- K2CoV2O7 (space group #113): r2SCAN+U n(O 2p) per atom summed over filled states 4.9, O 2p-band center vs. VBM (occupied states) -2.96 eV
- Cd3BeS2Te2 (space group Pm): HSE06 average volume per atom 26.9 Å³ per atom
- K4P4O12·2H2O (space group #2): r²SCAN E_hull 30 meV per atom, cohesive energy of the solid 4.66 eV/atom, density 2.30 g cm⁻³ [measured: K4P4O12(H2O)2 (amorphous): density = 2.264 g/cm³ (287.65 K, listed as specific gravity)]
- RePd8 (space group #139): vdW-DF2 average volume per atom 16.7 Å³ per atom
- TiRhIn (space group P4/mmm): r²SCAN Im ε_inter at ħω = 3 eV 19, Im ε_inter at ħω = 5 eV 12
- Zr2TiInN (space group #123): r²SCAN (ρλ)_max (worst transport axis) 46.0 ×10⁻¹⁶ Ω m²
- MgSc2Zr3N6 (space group #12): r²SCAN elastic constant C46 7.4 GPa
- Tb/ZnTe(001) Schottky junction: r2SCAN with HSE06 band edges (remark: this method failed a lab check: a barrier's change between two contacts on one III–V crystal; this method failed a lab check: a barrier's change between two nitrides or other such compounds on Si or Ge; 4f levels left out) n-type Schottky barrier 0.87 eV, p-type Schottky barrier 1.09 eV
- RbPbInCl6 (space group #163): r2SCAN+rVV10 computed direct band gap with SOC 4.05 eV
- BaRuV2O8 (space group #147): r²SCAN average Bader volume of Ba 24.3 Å³, average Bader volume of Ru 10.4 Å³, average Bader volume of V 7.8 Å³, average Bader volume of O 16.0 Å³
- YMgInS4 (space group #74), F_S center, site multiplicity 8, Wyckoff letter i, coordinates 0.24, 0.25, 0.01: HSE06 (+/0) CTL above the VBM 1.70 eV, (+/0) CTL below the CBM 0.02 eV
- LaAu2Zn (space group #63): r²SCAN absolute value of the nuclear quadrupole coupling constant of zinc 11.3 MHz, frequency of the uppermost Zn NQR line 3.37 MHz
- CsRbK2H4 (space group I4/mmm): r2SCAN+rVV10 E_f -0.27 eV/atom
- Y2NiPt3In2 (space group #156): r²SCAN bulk elastic modulus 126 GPa
- zinc(II) oxide (space group #186), holes: r2SCAN+SOC (remark: The undoped crystal's own electrons and holes change the coefficient by 10 μV/K or more up to 10¹⁸ per cm³ at 900 K, and the second set's often at heavier doping and lower temperature too. Those values hang on the gap, and on giving electrons and holes the same relaxation time. r2SCAN usually makes a gap too narrow) S (300 K, doping 1e+18 cm⁻³) 635 μV/K, S (300 K, doping 1e+19 cm⁻³) 438 μV/K, S (300 K, doping 1e+20 cm⁻³) 250 μV/K, S (300 K, doping 1e+21 cm⁻³) 98 μV/K
- Nb2Ge (space group I4/mcm): r²SCAN bulk elastic modulus 189 GPa
- WC-type NbN (space group P-6m2): r2SCAN+SOC (remark: The undoped crystal's own electrons and holes change the coefficient by 10 μV/K or more up to 10²⁰ per cm³ at 300 K, up to 10²¹ at 600 K and up to 10²¹ at 900 K, and the second set's often at heavier doping and lower temperature too. Those values hang on the overlap, and on giving electrons and holes the same relaxation time. r2SCAN can close a real gap. HSE06 gives these bands no gap) thermopower S (undoped, T = 300 K) 29 μV/K, thermopower S (undoped, T = 600 K) 49 μV/K, thermopower S (undoped, T = 900 K) 61 μV/K
- In4GeS4 (space group #205), T = 300 K: r²SCAN median phonon MFP for thermal transport 260 nm, κ-weighted median phonon speed 2.0 km/s, median relaxation time of heat-carrying phonons 96 ps
- Co2IrO6 (space group P42/mnm): r2SCAN+U effective mass of holes in the a–b plane 1.7 m0
- Au8Zn (space group #71): r²SCAN real part of the dielectric constant at a wavelength of 633 nm -13, imaginary part of the dielectric function at 633 nm 3.3
- Sc5MgAu6 (space group Immm): r²SCAN hyperbolic bandwidth 0.00 eV, average interband contribution to Im(ε) in the 800–2500 nm range 24
- Ruddlesden-Popper Ba3Zr2S7 (space group #139), holes: HSE06+SOC peak relaxation-time-normalized power factor at 300 K with S at least 100 μV K⁻¹ in absolute value 7.9 ×10¹⁰ W/(m K² s)
- zinc orthoarsenate (space group #14): the Bethe-Salpeter equation for an X-ray absorption spectrum (on r2SCAN's bands) (remark: at one of O's 8 sites) σ_abs at the first O K-edge XAS peak (BSE) 1.58 Mb
- CaCoP2O7 (space group #2): r2SCAN+U phonon cut-off frequency ν_max 1233 cm^-1, highest long-wavelength LO phonon frequency ω_LO 1233 cm^-1, ⟨ω_ph⟩ 484 cm^-1, θ_D (from mean phonon frequency) 928 K, largest phonon band gap 170 cm^-1, E_ZPE 89.9 meV per atom